Calculated properties

formula, symmetry, theory, imaginary dielectric function ε2 (interband only) at 3 eV, imaginary dielectric function ε2 (interband only) at 5 eV
La6Rh2PtN, R3, r2SCAN meta-GGA, 12, 7.4